DFT results

Task: estimate the r2SCAN with spin–orbit coupling result for CuPtRhS4 (space group Imma) (remark: The undoped crystal's own electrons and holes change the coefficient by 10 μV/K or more up to 10¹⁹ per cm³ at 600 K and up to 10²⁰ at 900 K, and the second set's often at heavier doping and lower temperature too. Those values, of which some even have their sign reversed, hang on the gap, and on giving electrons and holes the same relaxation time. r2SCAN usually makes a gap too narrow. HSE06 gives these bands a gap of 1.32 eV).
Answer: intrinsic conductivity normalised by the relaxation time τ at 600 K 0.039 ×10¹⁸ per Ω m s and intrinsic conductivity normalised by the relaxation time τ at 900 K 0.57 ×10¹⁸ per Ω m s

Task: estimate the r2SCAN with spin–orbit coupling result for CaPtSi3 (space group I4mm) (remark: The undoped crystal's own electrons and holes change the coefficient by 10 μV/K or more up to 10²¹ per cm³ at 300 K, up to 10²¹ at 600 K and up to 10²¹ at 900 K, and the second set's often at heavier doping and lower temperature too. Those values, of which some even have their sign reversed, hang on the overlap, and on giving electrons and holes the same relaxation time).
Answer: intrinsic conductivity normalised by the relaxation time τ at room temperature 420 ×10¹⁸ per Ω m s, intrinsic conductivity normalised by the relaxation time τ at 600 K 420 ×10¹⁸ per Ω m s and intrinsic conductivity normalised by the relaxation time τ at 900 K 420 ×10¹⁸ per Ω m s

Q: What does r2SCAN with spin–orbit coupling give for In4SiS4 (space group Cc) (remark: The undoped crystal's own electrons and holes change the coefficient by 10 μV/K or more up to 10¹⁸ per cm³ at 900 K, and the second set's often at heavier doping and lower temperature too. Those values hang on the gap, and on giving electrons and holes the same relaxation time. r2SCAN usually makes a gap too narrow. HSE06 gives these bands a gap of 1.18 eV)?
A: The intrinsic conductivity normalised by the relaxation time τ at 600 K is 0.00073 ×10¹⁸ per Ω m s and the intrinsic conductivity normalised by the relaxation time τ at 900 K is 0.029 ×10¹⁸ per Ω m s.

Q: What does r2SCAN with spin–orbit coupling give for tetragonal PdNa2H2 (space group #139) (remark: The undoped crystal's own electrons and holes change the coefficient by 10 μV/K or more up to 10²⁰ per cm³ at 300 K, up to 10²¹ at 600 K and up to 10²¹ at 900 K, and the second set's often at heavier doping and lower temperature too. Those values, of which some even have their sign reversed, hang on the overlap, and on giving electrons and holes the same relaxation time. r2SCAN can close a real gap. HSE06 gives these bands no gap)?
A: The intrinsic conductivity normalised by the relaxation time τ at room temperature is 62 ×10¹⁸ per Ω m s, the intrinsic conductivity normalised by the relaxation time τ at 600 K is 63 ×10¹⁸ per Ω m s and the intrinsic conductivity normalised by the relaxation time τ at 900 K is 67 ×10¹⁸ per Ω m s.

Q: What does HSE06 with spin–orbit coupling give for triclinic C12H2AgBr2N4 (space group #2)?
A: The relaxation-time-normalized electrical conductivity of the undoped crystal along its most conductive axis at room temperature is 0.00014 ×10¹⁸ per Ω m s, the relaxation-time-normalized electrical conductivity of the undoped crystal along its most conductive axis at 600 K is 0.056 ×10¹⁸ per Ω m s, the relaxation-time-normalized electrical conductivity of the undoped crystal along its most conductive axis at 900 K is 0.40 ×10¹⁸ per Ω m s, the undoped electrical conductivity normalised by relaxation time τ (second principal axis, 300 K) is 6.9e-05 ×10¹⁸ per Ω m s, the undoped electrical conductivity normalised by relaxation time τ (second principal axis, 600 K) is 0.029 ×10¹⁸ per Ω m s and the undoped electrical conductivity normalised by relaxation time τ (second principal axis, 900 K) is 0.21 ×10¹⁸ per Ω m s.

Q: What does r2SCAN with spin–orbit coupling give for tetragonal CdCu2O4 (space group #141) (remark: The undoped crystal's own electrons and holes change the coefficient by 10 μV/K or more up to 10¹⁹ per cm³ at 600 K and up to 10²⁰ at 900 K, and the second set's often at heavier doping and lower temperature too. Those values, of which some even have their sign reversed, hang on the gap, and on giving electrons and holes the same relaxation time. r2SCAN usually makes a gap too narrow. HSE06 gives these bands a gap of 2.40 eV)?
A: The intrinsic conductivity normalised by the relaxation time τ at 600 K is 0.012 ×10¹⁸ per Ω m s and the intrinsic conductivity normalised by the relaxation time τ at 900 K is 0.27 ×10¹⁸ per Ω m s.

Q: What does r2SCAN with spin–orbit coupling give for tetragonal In3CuSb2Te2 (space group #115) (remark: The undoped crystal's own electrons and holes change the coefficient by 10 μV/K or more up to 10¹⁹ per cm³ at 300 K, up to 10¹⁹ at 600 K and up to 10²⁰ at 900 K, and the second set's often at heavier doping and lower temperature too. Those values, of which some even have their sign reversed, hang on the gap, and on giving electrons and holes the same relaxation time. r2SCAN usually makes a gap too narrow)?
A: The conductivity-to-relaxation-time ratio (undoped, a direction, 300 K) is 0.35 ×10¹⁸ per Ω m s, the conductivity-to-relaxation-time ratio (undoped, a direction, 600 K) is 0.99 ×10¹⁸ per Ω m s, the conductivity-to-relaxation-time ratio (undoped, a direction, 900 K) is 2.2 ×10¹⁸ per Ω m s, the intrinsic σ/τ along c at 600 K is 0.98 ×10¹⁸ per Ω m s and the intrinsic σ/τ along c at 900 K is 2.1 ×10¹⁸ per Ω m s.

Task: estimate the HSE06 with spin–orbit coupling result for inverse perovskite Sr3GeO (space group #62).
Answer: intrinsic conductivity normalised by the relaxation time τ at 600 K 0.0037 ×10¹⁸ per Ω m s and intrinsic conductivity normalised by the relaxation time τ at 900 K 0.072 ×10¹⁸ per Ω m s

Q: What does r2SCAN with spin–orbit coupling give for tetragonal GaHg2AgS4 (space group #121) (remark: The undoped crystal's own electrons and holes change the coefficient by 10 μV/K or more up to 10¹⁸ per cm³ at 600 K and up to 10¹⁹ at 900 K, and the second set's often at heavier doping and lower temperature too. Those values, of which some even have their sign reversed, hang on the gap, and on giving electrons and holes the same relaxation time. r2SCAN usually makes a gap too narrow. HSE06 gives these bands a gap of 1.20 eV)?
A: The intrinsic conductivity normalised by the relaxation time τ at room temperature is 0.00011 ×10¹⁸ per Ω m s, the intrinsic conductivity normalised by the relaxation time τ at 600 K is 0.045 ×10¹⁸ per Ω m s and the intrinsic conductivity normalised by the relaxation time τ at 900 K is 0.42 ×10¹⁸ per Ω m s.

Task: estimate the r2SCAN with spin–orbit coupling result for monoclinic In2Te2S (space group #12).
Answer: intrinsic conductivity normalised by the relaxation time τ at 900 K 0.0012 ×10¹⁸ per Ω m s

Q: What does r2SCAN with spin–orbit coupling give for Zn2SnGeN4 (space group Pmn21) (remark: The undoped crystal's own electrons and holes change the coefficient by 10 μV/K or more up to 10¹⁸ per cm³ at 900 K, and the second set's often at heavier doping and lower temperature too. Those values hang on the gap, and on giving electrons and holes the same relaxation time. r2SCAN usually makes a gap too narrow. HSE06 gives these bands a gap of 1.94 eV)?
A: The conductivity-to-relaxation-time ratio (undoped, a direction, 600 K) is 0.00026 ×10¹⁸ per Ω m s, the conductivity-to-relaxation-time ratio (undoped, a direction, 900 K) is 0.013 ×10¹⁸ per Ω m s, the intrinsic b-axis conductivity per unit relaxation time (σb/τ) at T = 600 K is 0.00019 ×10¹⁸ per Ω m s, the intrinsic b-axis conductivity per unit relaxation time (σb/τ) at T = 900 K is 0.010 ×10¹⁸ per Ω m s, the intrinsic σ/τ along c at 600 K is 0.00021 ×10¹⁸ per Ω m s and the intrinsic σ/τ along c at 900 K is 0.011 ×10¹⁸ per Ω m s.

Task: estimate the r2SCAN with spin–orbit coupling result for cubic CdPo (cadmium polonide) (space group #216) (remark: The undoped crystal's own electrons and holes change the coefficient by 10 μV/K or more up to 10¹⁹ per cm³ at 300 K, up to 10¹⁹ at 600 K and up to 10²⁰ at 900 K, and the second set's often at heavier doping and lower temperature too. Those values, of which some even have their sign reversed, hang on the gap, and on giving electrons and holes the same relaxation time. r2SCAN can close a real gap. HSE06 gives these bands no gap).
Answer: intrinsic conductivity normalised by the relaxation time τ at room temperature 0.64 ×10¹⁸ per Ω m s, intrinsic conductivity normalised by the relaxation time τ at 600 K 1.7 ×10¹⁸ per Ω m s and intrinsic conductivity normalised by the relaxation time τ at 900 K 3.1 ×10¹⁸ per Ω m s

Task: estimate the r2SCAN with spin–orbit coupling result for rhombohedral IrAuSe2 (space group #166) (remark: The undoped crystal's own electrons and holes change the coefficient by 10 μV/K or more up to 10¹⁸ per cm³ at 600 K and up to 10¹⁹ at 900 K, and the second set's often at heavier doping and lower temperature too. Those values, of which some even have their sign reversed, hang on the gap, and on giving electrons and holes the same relaxation time. r2SCAN usually makes a gap too narrow. HSE06 gives these bands a gap of 1.40 eV).
Answer: conductivity-to-relaxation-time ratio (undoped, a direction, 600 K) 0.0082 ×10¹⁸ per Ω m s, conductivity-to-relaxation-time ratio (undoped, a direction, 900 K) 0.17 ×10¹⁸ per Ω m s, intrinsic σ/τ along c at 600 K 0.013 ×10¹⁸ per Ω m s and intrinsic σ/τ along c at 900 K 0.28 ×10¹⁸ per Ω m s

Task: estimate the r2SCAN with spin–orbit coupling result for stannite Cu2ZnGeS4 (space group I-42m) (remark: The undoped crystal's own electrons and holes change the coefficient by 10 μV/K or more up to 10¹⁹ per cm³ at 900 K, and the second set's often at heavier doping and lower temperature too. Those values hang on the gap, and on giving electrons and holes the same relaxation time. r2SCAN usually makes a gap too narrow. HSE06 gives these bands a gap of 1.64 eV).
Answer: intrinsic conductivity normalised by the relaxation time τ at 600 K 0.0028 ×10¹⁸ per Ω m s and intrinsic conductivity normalised by the relaxation time τ at 900 K 0.066 ×10¹⁸ per Ω m s

Q: What does r2SCAN with spin–orbit coupling give for tetragonal Sn2ZnMgAs4 (space group #82) (remark: The undoped crystal's own electrons and holes change the coefficient by 10 μV/K or more up to 10¹⁹ per cm³ at 900 K, and the second set's often at heavier doping and lower temperature too. Those values hang on the gap, and on giving electrons and holes the same relaxation time. r2SCAN usually makes a gap too narrow. HSE06 gives these bands a gap of 0.93 eV)?
A: The conductivity-to-relaxation-time ratio (undoped, a direction, 300 K) is 1.6e-05 ×10¹⁸ per Ω m s, the conductivity-to-relaxation-time ratio (undoped, a direction, 600 K) is 0.012 ×10¹⁸ per Ω m s, the conductivity-to-relaxation-time ratio (undoped, a direction, 900 K) is 0.14 ×10¹⁸ per Ω m s, the intrinsic σ/τ along c at room temperature is 1.5e-05 ×10¹⁸ per Ω m s, the intrinsic σ/τ along c at 600 K is 0.012 ×10¹⁸ per Ω m s and the intrinsic σ/τ along c at 900 K is 0.13 ×10¹⁸ per Ω m s.

Q: What does HSE06 with spin–orbit coupling give for ZrIrBi (space group F-43m)?
A: The intrinsic conductivity normalised by the relaxation time τ at 600 K is 0.0019 ×10¹⁸ per Ω m s and the intrinsic conductivity normalised by the relaxation time τ at 900 K is 0.042 ×10¹⁸ per Ω m s.